DFT results

MgZn4Te5 in I-4; HSE06; volume of the unit cell (20 atoms) 598.4 Å³
CaSnBi₂O₈ in Cmmm; MACE-MPA-0+D3(BJ) (machine-learned potential); volume of the unit cell 333.7 Å³; number of atoms in the cell 24
Zn₃SSeTe in P3m1; SevenNet-l3i5 (machine-learned potential); volume of the unit cell (Z = 2) 293.4 Å³
Fe₅Co₄Ni in P4/mmm; PET-OMat-S (machine-learned potential); volume of the unit cell 114.7 Å³; number of atoms in the cell 10